Compound & Space group & Functional & Remark & Result \\
\hline
Nb$_2$O$_5$(100) with an Ir(111) overlayer & - & r²SCAN+rVV10 & this method failed a lab check: a work of adhesion's change between two substrates & ideal work of separation 1.12 J/m²; work of adhesion (capped at twice the metal surface energy) 1.12 J/m²; wetting angle 128 ° \\
monoclinic RbSm(CO$_3$)$_2$ & C2/c, No. 15 & DFT-r2SCAN & - & 2p-projected electron count per O site in the occupied bands 4.8; mean energy of the filled oxygen 2p states measured from the valence band edge -2.97 eV \\